First-principles data

r2SCAN+rVV10 predicts that LaCuSb2 (P4/nmm) has an energy released on reaction with solid magnesium of 0.65 eV per Mg atom and a mass of Mg taken up in step 1 relative to initial sample mass of 5.4 %.